RbInThBr6 (space group P-31c) by r²SCAN+rVV10 -> average Bader volume of Rb 29.6 Å3, average Bader volume of In 32.3 Å3, average Bader volume of Th 21.4 Å3, average Bader volume of Br 43.9 Å3
Pt8LaSr3 (space group R3m) by DFT-r2SCAN -> real part of the relative permittivity at 633 nm -6.3, ε″(633 nm) 22